Computed values

- V-Ga-Al compound V6GaAl5 [No. 71]: r²SCAN largest local spin moment inside an integration sphere 1.54 Bohr magnetons
- lanthanum thallium iodide LaTlI, neutral antisite iodine on the thallium sublattice (I_Tl) in a sheet, 24-atom supercell: HSE (remark: doubtful) work function 3.99 eV
- Ga7AlAs8 [F-43m]: r2SCAN with spin–orbit coupling undoped electrical conductivity over relaxation time at 600 K 0.00025 ×10¹⁸ per Ω m s, undoped electrical conductivity over relaxation time at 900 K 0.011 ×10¹⁸ per Ω m s
- SmSI [No. 166], 300 K: r2SCAN+rVV10 median phonon group velocity (heat-carrying modes, κ_max direction) 1.3 km s⁻¹, median relaxation time of heat-carrying phonons along the highest-κ direction 12 ps
- lithium neptunium oxide Li7NpO6 [No. 146]: r2SCAN+U energy above the convex hull 37 meV per atom, crystallographic density Dx 4.49 g/cc
- lanthanum aluminum silicide LaAlSi [No. 187]: MACE-MPA-0 (machine-learned potential) formation energy -0.69 eV per atom
- RbCuHF6 [No. 1]: r²SCAN formation energy -1.81 eV per atom
- Mg-Hf-Fe compound MgHfFe4 [No. 216], neutral antisite hafnium on the magnesium sublattice (Hf_Mg), 24-atom supercell: TM density of electronic states g(E) within roughly 0.4 eV on either side of the Fermi level 0.755 states/eV per atom, degree of spin polarisation around EF 1.24 %, net spin magnetization integrated over the cell 23.86 Bohr magnetons, maximum local spin moment 1.701 Bohr magnetons
- silver gold antimonide Ag2Au4Sb [No. 139]: r²SCAN average interband dielectric loss factor ε″ over the 800–2500 nm band 46
- yttrium palladium silver silicide YPdAgSi2 [No. 119]: r²SCAN absorptive part of the interband relative permittivity at 0.5 eV 15, absorptive part of the interband relative permittivity at 0.75 eV 27, absorptive part of the interband relative permittivity at 1 eV 23, absorptive part of the interband relative permittivity at 1.25 eV 18, absorptive part of the interband relative permittivity at 1.5 eV 15, absorptive part of the interband relative permittivity at 2 eV 13
- Na3VOS3 [Cmc21]: r²SCAN phonon contribution to the Helmholtz free energy (T = 50 K) 43 meV per atom, phonon contribution to the Helmholtz free energy (T = 100 K) 40 meV per atom, phonon contribution to the Helmholtz free energy (T = 200 K) 23 meV per atom, phonon contribution to the Helmholtz free energy (T = 298 K) -3 meV per atom, phonon contribution to the Helmholtz free energy (T = 600 K) -125 meV per atom, phonon contribution to the Helmholtz free energy (T = 1000 K) -343 meV per atom
- YbCd4O(BO3)3 [No. 8]: r2SCAN shifted to the HSE06 gap direct optical absorption onset E_onset at 1 μm⁻¹ 3.93 eV, calculated blueshift of the absorption onset from the bandgap 0.19 eV, direct optical absorption onset E_onset at 10 μm⁻¹ 7.33 eV, absorption coefficient at 589 nm from direct transitions 0.00 per μm, limiting efficiency of a 0.5-micrometre-thick solar cell based on the direct absorption spectrum 0.1 %
- BiMgO(AsO4) [No. 2]: r²SCAN high-frequency edge of the phonon DOS 899 1/cm, highest LO phonon frequency at Γ 899 1/cm, average phonon frequency ⟨ω⟩ 376 1/cm, θD (from mean phonon frequency) 722 K, width of the largest phonon bandgap 151 1/cm, zero-point energy correction 70.0 meV per atom
- orthorhombic ZnSiN2 (100)/trigonal HfS2 (0001) interface: r2SCAN+rVV10 work of separation per unit area 0.45 J m⁻², minimum distance across the interface d_min 1.84 Å, dipole potential step across the interface -0.06 eV
- lithium titanium fluoride LiTiF5 [No. 15], substitutional tantalum impurity at the titanium site (Ta_Ti): r2SCAN with HSE06 band edges (remark: further charges may be stable) zero-phonon line energy E_ZPL for capture of a hole by the defect with charge 0 4.59 eV, relaxation energy E_rel (hole capture, initial charge 0) 1.49 eV, mean energy of the phonons coupled to hole capture by a centre of charge 0 72 meV, lower bound on the Huang–Rhys factor S for hole capture in charge state 0 20.6, classical hole capture barrier from the configuration coordinate diagram (initial charge 0) 1.62 eV, vertical emission energy for radiative hole capture by the 0 state 3.10 eV
- CaSc3O3N [No. 221]: r²SCAN magnetic moment 0.00 Bohr magnetons per atom